Calculated properties

compound, space group, functional, absorption of a small sphere in water (400 to 700 nm) [μm²/μm³], absorption of a small sphere in water (700 to 1350 nm) [μm²/μm³]
MnRh2Pt, P4/mmm, r2SCAN meta-GGA, 11, 2.6
ordered Mg0.8Zn0.2Ag, P4/mmm, r2SCAN meta-GGA, 14, 2.7
InZn2Sc, Cmcm, r2SCAN meta-GGA, 16, 4.8
Rh5HfY2B2, P4/mbm, r2SCAN meta-GGA, 15, 6.1